{"formula": "W2MoCoB3", "sg": "Cmcm", "xc": "r²SCAN", "5d-projected local density of states at the Fermi level per eV per tungsten atom": 0.55, "4d-projected local density of states at the Fermi level per eV per molybdenum atom": 0.50, "3d-projected local density of states at the Fermi level per eV per cobalt atom": 0.92, "2p-projected local density of states at the Fermi level per eV per boron atom": 0.095}
{"formula": "monoclinic Sr3NiAu", "sg": "No. 12", "xc": "r²SCAN", "4d-projected local density of states at the Fermi level per eV per strontium atom": 0.71, "3d-projected local density of states at the Fermi level per eV per nickel atom": 0.66, "5d-projected local density of states at the Fermi level per eV per gold atom": 0.036}
{"formula": "Zr2Cu", "sg": "I4/mcm", "xc": "r²SCAN", "4d-projected local density of states at the Fermi level per eV per zirconium atom": 1.48, "3d-projected local density of states at the Fermi level per eV per copper atom": 0.15}
{"formula": "Ca8Rh2Ge", "sg": "Cm", "xc": "r²SCAN", "3d-projected local density of states at the Fermi level per eV per calcium atom": 0.47, "4d-projected local density of states at the Fermi level per eV per rhodium atom": 0.19, "4s-projected local density of states at the Fermi level per eV per germanium atom": 0.019, "4p-projected local density of states at the Fermi level per eV per germanium atom": 0.64}
{"formula": "Rh5Pt4Ga4", "sg": "I4/m", "xc": "r²SCAN", "4d-projected local density of states at the Fermi level per eV per rhodium atom": 1.41, "5d-projected local density of states at the Fermi level per eV per platinum atom": 0.63, "4s-projected local density of states at the Fermi level per eV per gallium atom": 0.055, "4p-projected local density of states at the Fermi level per eV per gallium atom": 0.13}
{"formula": "cubic Zr6SnTe", "sg": "No. 200", "xc": "r²SCAN", "4d-projected local density of states at the Fermi level per eV per zirconium atom": 1.30, "5s-projected local density of states at the Fermi level per eV per tin atom": 0.019, "5p-projected local density of states at the Fermi level per eV per tin atom": 0.26, "5s-projected local density of states at the Fermi level per eV per tellurium atom": 0.027, "5p-projected local density of states at the Fermi level per eV per tellurium atom": 0.10}
{"formula": "tetragonal LiPb2OsO6", "sg": "No. 87", "xc": "r²SCAN", "6s-projected local density of states at the Fermi level per eV per lead atom": 0.024, "6p-projected local density of states at the Fermi level per eV per lead atom": 0.11, "5d-projected local density of states at the Fermi level per eV per osmium atom": 0.97, "2p-projected local density of states at the Fermi level per eV per oxygen atom": 0.14}
{"formula": "orthorhombic Mg5Rh6Bi", "sg": "No. 65", "xc": "r²SCAN", "4d-projected local density of states at the Fermi level per eV per rhodium atom": 0.46, "6s-projected local density of states at the Fermi level per eV per bismuth atom": 0.046, "6p-projected local density of states at the Fermi level per eV per bismuth atom": 0.24}